* B$_{6}$Lu$_{2}$Mg (P6/mmm), ordering with P6/mmm symmetry, 33% of pairs unlike: MACE-MPA-0 (machine-learned potential) total energy with respect to the P6/mmm configuration with 67% unlike-atom pairs -9.208 meV atom⁻¹